DFT results

Calculations on 3R-copper(I) aluminate with DFT-PBEsol yield a cell volume V (hexagonal axes, Z = 3) of 119.1 Å³ and a volume per atom of 9.924 Å³.
With MACE-MPA-0 (machine-learned potential), we obtain for T′-La2CuO4 (space group I4/mmm) a unit cell volume of 205.4 Å³ and a number of atoms in the cell of 14.
Calculations on the gadolinium erbium vanadium oxide GdErV2O8 (space group I-4m2) with DFT-PBE yield a unit cell volume of 330.6 Å³ and a number of formula units Z of 2.
Calculations on Cs4BaP6O18 (space group P31c) with DFT-r2SCAN yield a cell volume V of 1061 Å³ and a number of atoms in the cell of 58.
Calculations on MoHf22MgO24N16 (space group Pmm2) with r2SCANh yield a conventional cell volume (Z = 1) of 881.9 Å³.
With r2SCAN+rVV10, we obtain for sodalite (Al3Na4Si3O12Cl) a conventional cell volume of 689.5 Å³ and a number of atoms in the cell of 46.
Calculations on SrH2PbO2BrCl (space group Cm) with PET-OMat-S (machine-learned potential) yield a cell volume V (Z = 2) of 313.7 Å³.
With DFT-PBEsol, we obtain for AuCu2Ag (space group P4/mmm) a cell volume V of 56.45 Å³, a number of formula units Z of 1 and a volume per atom of 14.11 Å³.
Calculations on the holmium cobalt phosphide Ho2Co12P7 (space group P-6) with DFT-PBE yield a conventional cell volume of 250.5 Å³ and a number of formula units Z of 1.
With DFT-PBEsol, we obtain for CdHgSeTe (space group P-4m2) a conventional cell volume of 251.6 Å³ and a number of formula units Z of 2.
With DFT-r2SCAN, we obtain for intermetallic BaTi4Cu2 (space group Cmcm) a cell volume V (Z = 4) of 624.1 Å³.
Calculations on the calcium indium antimonide CaIn2Sb (space group P4/mmm) with HISS yield a cell volume V of 108.9 Å³, a number of atoms in the cell of 4 and a volume per atom of 27.23 Å³.